r²SCAN+U run on V2NaO4 (space group C2/c, monoclinic) (remark: the magnetic order is undecided) finished: net moment = 3.00 μB/formula unit
r²SCAN+rVV10 run on K2NbO2F5 (space group Cmcm, orthorhombic) finished: net magnetic moment = 0.00 μB per formula unit
r2SCAN meta-GGA run on Ga2AuCuS4 (space group I-4, tetragonal) finished: total spin moment = 0.00 μB/formula unit
r2SCAN meta-GGA run on Ti2CO (space group R-3m, rhombohedral) finished: magnetic moment per formula unit = 0.00 μB